Simulation summary

compound & symmetry & case & method & remark & result \\
\hline
Ba$_2$InO$_3$Br & #129 & (001) in-plane biaxial strain of -1% & r2SCAN meta-GGA & - & lowest optical-branch frequency at the BZ center (negative for an imaginary mode) 38.06 cm-1; average ε$_∞$ 3.955; isotropically averaged refractive index n(λ → ∞) 1.989; Δn (n$_e$ − n$_o$) -0.011 \\
V2Mo2O11 & R-3m & holes & r2SCAN + SOC & The undoped crystal's own electrons and holes change the coefficient by 10 μV/K or more up to 10¹⁸ per cm³ at 600 K and up to 10¹⁹ at 900 K, and the second set's often at heavier doping and lower temperature too. Those values, of which some even have their sign reversed, hang on the gap, and on giving electrons and holes the same relaxation time. r2SCAN usually makes a gap too narrow. HSE06 gives these bands a gap of 1.74 eV & thermopower at 300 K for a doping level of 1e+18 cm⁻³ 728 μV/K; thermopower at 300 K for a doping level of 1e+19 cm⁻³ 530 μV/K; thermopower at 300 K for a doping level of 1e+20 cm⁻³ 337 μV/K; thermopower at 300 K for a doping level of 1e+21 cm⁻³ 172 μV/K \\
BaAg$_2$GeSe$_2$S$_2$ & #5 & - & r2SCAN+rVV10 & - & closest Ge–S contact distance 2.22 Å; closest Ge–Se contact distance 2.36 Å; closest Ag–S contact distance 2.49 Å; closest Ba–S contact distance 3.32 Å \\
ZnIn$_2$SnP$_4$ & #121 & - & r2SCAN + SOC & - & intrinsic Seebeck coefficient at 600 K with DOS scattering -865 μV/K; intrinsic Seebeck coefficient at 900 K with DOS scattering -564 μV/K \\
In2Ga3 & R-3m & - & r2SCAN meta-GGA & - & density of electronic states at ε$_F$ 0.40 per eV per atom \\
MgI$_2$/BiOI vdW heterojunction & - & - & HSE06 with r2SCAN's spin-orbit shift & - & computed energy gap of the bottom layer 2.01 eV; computed energy gap of the top layer 4.25 eV \\
Sc8BiSb5 & I-4 & - & r2SCAN meta-GGA & - & closest Sc–Sb contact distance 2.95 Å; closest Sc–Bi contact distance 3.01 Å \\
Mn$_6$Ge$_2$B & #189 & - & r2SCAN meta-GGA & - & theoretical density 7.01 g/cm³ \\
Mn$_2$CoZn & #99 & - & DFT-LDA & - & average DOS within approximately ±0.2 eV of the Fermi level 1.138 states/eV per atom; Fermi-surface average of v$_F$ 1.529 10⁵ m/s; near-E$_F$ spin polarization 17.59 %; maximum local spin moment 3.092 μB \\
YTeBr & #59 & - & r2SCAN+rVV10 & - & conduction-band effective mass 0.98 m_0 \\
RuRh$_6$Pd & #123 & - & r2SCAN meta-GGA & - & closest Rh–Rh contact distance 2.66 Å; closest Ru–Rh contact distance 2.66 Å; closest Rh–Pd contact distance 2.69 Å \\
TaNbC & #12 & - & r2SCAN meta-GGA & - & bulk modulus B 253 GPa \\
CaZn9In2 & R-3m & - & r2SCAN meta-GGA & - & zz component of the Ca electric-field-gradient tensor in its principal axis system 1.06 ×10²¹ V/m²; asymmetry parameter of the electric field gradient at Ca 0.00; Ca quadrupolar coupling constant C$_Q$ (absolute value) 1.05 MHz; highest Ca NQR frequency 0.225 MHz; zz component of the In electric-field-gradient tensor in its principal axis system -3.40 ×10²¹ V/m²; asymmetry parameter of the electric field gradient at In 0.00 \\
Mg$_2$Pt$_3$Zn$_2$ & #12 & - & r2SCAN meta-GGA & - & Zn quadrupolar coupling constant C$_Q$ (absolute value) 15.4 MHz; highest Zn NQR frequency 4.62 MHz \\
Ti4Co3IrSb4 & P-43m & - & DFT (PBEsol) & - & volume per atom 17 Å³/atom \\
La$_3$CuSiS$_7$ & #173 & - & r2SCAN meta-GGA & - & 11 component of the elastic stiffness tensor in Voigt notation 116 GPa; 12 component of the elastic stiffness tensor in Voigt notation 39.8 GPa; 13 component of the elastic stiffness tensor in Voigt notation 46.1 GPa; 33 component of the elastic stiffness tensor in Voigt notation 102 GPa; 44 component of the elastic stiffness tensor in Voigt notation 34.9 GPa \\
MnSnOCl2 & Cmcm & - & r2SCAN+U+rVV10 & - & zz component of the O electric-field-gradient tensor in its principal axis system 4.13 ×10²¹ V/m²; asymmetry parameter of the electric field gradient at O 0.17; O quadrupolar coupling constant C$_Q$ (absolute value) 2.56 MHz; highest O NQR frequency 0.763 MHz; zz component of the Cl electric-field-gradient tensor in its principal axis system 1.44 ×10²¹ V/m²; asymmetry parameter of the electric field gradient at Cl 0.20 \\
Mn3Pt2Fe3 & R-3m & at 4.5 GPa & HISS & not the ground state & computed E$_{gap}$ 0.0 eV \\
KCeSe$_2$ & #166 & - & r2SCAN+rVV10 shifted to the HSE06 gap & - & ordinary-ray index of refraction at a wavelength of 589 nm 2.18; refractive index at 589 nm for light polarized along c 2.05 \\
LaRuPbSi & #11 & -1% [010] uniaxial strain & optB88-vdW & - & average DOS within approximately ±0.2 eV of the Fermi level 0.421 states/eV per atom \\
ScZrCo & Cmc21 & - & r2SCAN meta-GGA & - & Zr quadrupolar coupling constant C$_Q$ (absolute value) 33.1 MHz; highest Zr NQR frequency 9.69 MHz; zz component of the Co electric-field-gradient tensor in its principal axis system -3.20 ×10²¹ V/m²; asymmetry parameter of the electric field gradient at Co 0.76; Co quadrupolar coupling constant C$_Q$ (absolute value) 32.5 MHz; highest Co NQR frequency 6.53 MHz \\
La3PdGa3 & C2/m & - & r2SCAN meta-GGA & - & zz component of the Pd electric-field-gradient tensor in its principal axis system 14.8 ×10²¹ V/m²; asymmetry parameter of the electric field gradient at Pd 0.03; Pd quadrupolar coupling constant C$_Q$ (absolute value) 236 MHz; highest Pd NQR frequency 70.8 MHz \\
Ba$_5$Au$_2$O$_8$ & #139 & - & r2SCAN meta-GGA & - & avg. on-site spring constant k of Ba 100 N/m; avg. on-site spring constant k of Au 400 N/m; avg. on-site spring constant k of O 132 N/m \\
AuMnS$_2$ & #166 & - & r2SCAN meta-GGA & doubtful: it relaxed to a cell whose proportions differ from the given one's by over 8% & bulk modulus B 72 GPa \\
CaLa$_8$Ru$_{27}$Si$_{17}$C & #8 & - & r2SCAN meta-GGA & - & heat of formation -0.6 eV per atom \\
La$_5$Sb$_2$As$_2$ & #64 & - & r2SCAN+rVV10 & - & La 5d PDOS at E$_F$ (states/eV/La atom) 1.34; La 4f PDOS at E$_F$ (states/eV/La atom) 0.11; Sb 5s PDOS at E$_F$ (states/eV/Sb atom) 0.008; Sb 5p PDOS at E$_F$ (states/eV/Sb atom) 0.098; As 4s PDOS at E$_F$ (states/eV/As atom) 0.010; As 4p PDOS at E$_F$ (states/eV/As atom) 0.11 \\
Sn$_3$S$_4$Se$_2$ & #12 & -3% [010] uniaxial strain & PET-MAD-S 1.6+D3(BJ) (machine-learned potential) & - & lowest optical-branch frequency at the BZ center (negative for an imaginary mode) 53.62 cm-1 \\
Sr2MgSbAs & Cmc21 & - & r2SCAN+rVV10 and r2SCAN & - & 44 component of the elastic stiffness tensor in Voigt notation 18.5 GPa; 55 component of the elastic stiffness tensor in Voigt notation 34.8 GPa; 66 component of the elastic stiffness tensor in Voigt notation 32.4 GPa \\
WIrPt & Imm2 & - & r2SCAN meta-GGA & - & bulk modulus B 333 GPa \\
(010) AgAl$_3$ surface & #59 & d$_{slab}$ = 6.0 Å & r2SCAN+rVV10 & doubtful: it includes the strain energy of another functional's geometry & surface energy 1.3 J m-2 \\
monoclinic DyLi3Pm2Te6 & C2/m & - & HSE06 hybrid DFT & 4f levels left out & computed direct band gap 2.10 eV; computed energy gap including spin-orbit interaction 1.14 eV; computed direct band gap with SOC 2.01 eV \\
Ba$_3$Sr$_4$Sn$_4$ & #71 & - & r2SCAN meta-GGA & - & electron effective mass along [010] 0.23 m_0; effective electron mass in the a direction 0.62 m_0; electron mass parallel to the c-axis 1.3 m_0 \\